Computed values

Formula & Space group & System & Method & Frequency below which heat is carried (50%) [cm-1] & Frequency below which heat is carried (90%) [cm-1] \\
\hline
MnCoLa2O6 & R-3 & at 600 K & r2SCAN+U & 109 & 478 \\
InLaTeO6 & P-31c & at 600 K & r²SCAN & 57 & 183 \\
Cu2TiSe3 & C2/m & at 300 K & r²SCAN & 32 & 89 \\
MgAg2P2S6 & C2/c & at 300 K & r2SCAN+rVV10 & 37 & 139 \\
Mn5O9F & P1 & at 300 K & r2SCAN+U+rVV10 & 95 & 233 \\
MnLa2O6 & C2/c & at 600 K & r2SCAN+U & 54 & 319 \\
Li2ThP2 & P-3m1 & at 600 K & r²SCAN & 50 & 198 \\
GaAgTeS & Cc & at 300 K & r2SCAN+rVV10 & 25 & 111 \\
chalcopyrite AgInS2 & I-42d & at 300 K & r²SCAN & 25 & 88 \\
double perovskite WMgGdNaO6 & - & at 600 K & r²SCAN & 53 & 157 \\
ScY2N3 & P-3m1 & at 600 K & r²SCAN & 124 & 361 \\
MnV2Se4S2 & R3m & at 600 K & r2SCAN+rVV10 & 71 & 139 \\